Compound, Space group, Case, Method, Remark, Result
PbMnBr4, P2/m, "nanosheet, 1-layer", HSE06+D3, -, mean distance to the nearest neighbour 2.772 Å; height between the outermost atoms 3.237 Å; lattice constant a 4.095 Å; lattice constant b 7.356 Å
Mn3Fe9NiPd2, Cm, on the lattice of Mn3Fe9Co2Ni, DFT-PBEsol, doubtful, mean distance to the nearest neighbour 2.344 Å; mean distance from the Pd site to its 12 nearest neighbours 2.490 Å